Task: estimate the r²SCAN result for Sc2OsGa (space group No. 123).
Answer: scandium electric field gradient (Vzz) 0.09 ×10²¹ V/m², ηQ(Sc) 0.00, Sc NQCC (absolute value) 0.497 MHz, maximum scandium nuclear quadrupole resonance (NQR) frequency 0.107 MHz, gallium electric field gradient (Vzz) -0.43 ×10²¹ V/m² and ηQ(Ga) 0.00

Task: estimate the r²SCAN result for SnNb(PO4)3 (space group No. 161).
Answer: tin electric field gradient (Vzz) 1.05 ×10²¹ V/m², ηQ(Sn) 0.00, niobium electric field gradient (Vzz) 1.03 ×10²¹ V/m², ηQ(Nb) 0.00, Nb NQCC (absolute value) 7.96 MHz and maximum niobium nuclear quadrupole resonance (NQR) frequency 1.33 MHz